Compound & Space group & Method & CIELAB lightness & a* value & Yellowness (b*) & CIELAB chroma \\
\hline
TaVB & Pnma & r2SCAN & 78 & 0.00 & 4 & 4 \\